DFT results

Compound; Symmetry; Functional; Result
Co2As2O5; P-1; r2SCAN+U shifted to the HSE06 gap; "refractive index at 589 nm (at 32° from b) 1.99; refractive index at 589 nm (at 55° from c) 2.01; refractive index at 589 nm (at 36° from a) 2.04"
K2Y2NpS6; C2/m; r2SCAN+rVV10 shifted to the HSE06 gap; "refractive index at 589 nm (perpendicular to the ab plane) 2.04; refractive index at 589 nm (along a) 2.23; refractive index at 589 nm (along b) 2.23"
FrBrCl3; P1; r2SCAN+rVV10 shifted to the HSE06 gap; "refractive index at 589 nm (at 39° from c) 1.61; refractive index at 589 nm (at 52° from a) 2.00; refractive index at 589 nm (at 48° from b) 2.42"
C13H16O4S2; P2_1; r2SCAN+rVV10 shifted to the HSE06 gap; "refractive index at 589 nm (at 47° from a) 1.65; refractive index at 589 nm (along b) 1.71; refractive index at 589 nm (at 33° from c) 1.83"
Sr5As2OS; P4/mmm; r2SCAN+rVV10 shifted to the HSE06 gap; "refractive index at 589 nm (across c) 2.80; refractive index at 589 nm (along c) 2.74"
Cs2Ac2PaSe6; C2/m; r2SCAN+rVV10 shifted to the HSE06 gap; "refractive index at 589 nm (perpendicular to the ab plane) 2.06; refractive index at 589 nm (along a) 2.22; refractive index at 589 nm (along b) 2.22"
SrCuCrTe3; P2_1/m; r2SCAN+rVV10 shifted to the HSE06 gap; "refractive index at 589 nm (at 16° from c) 3.31; refractive index at 589 nm (along b) 3.69; refractive index at 589 nm (at 30° from a) 3.89"
monoclinic NbO(PO4); -; r2SCAN shifted to the HSE06 gap; "refractive index at 589 nm (perpendicular to the bc plane) 1.93; refractive index at 589 nm (along c) 1.95; refractive index at 589 nm (along b) 2.00"
Cs2PuBr4Cl2; C2/m; r2SCAN+rVV10 shifted to the HSE06 gap; "refractive index at 589 nm (at 31° from c) 1.87; refractive index at 589 nm (at 21° from b) 1.95; refractive index at 589 nm (at 34° from a) 1.99"
PbFe2V2O8F2; C2/m; r2SCAN+U shifted to the HSE06 gap; "refractive index at 589 nm (at 26° from c) 2.09; refractive index at 589 nm (along b) 2.17; refractive index at 589 nm (at 49° from a) 2.32"
SiCCl3F3; C2/m; r2SCAN+rVV10 shifted to the HSE06 gap; "refractive index at 589 nm (nearly perpendicular to the bc plane) 1.53; refractive index at 589 nm (along b) 1.61; refractive index at 589 nm (at 10° from c) 1.61"
MgTi2O4; P1; r2SCAN+U shifted to the HSE06 gap; "refractive index at 589 nm (nearly perpendicular to the ab plane) 2.27; refractive index at 589 nm (nearly perpendicular to the ac plane) 2.58; refractive index at 589 nm (at 5° from a) 2.62"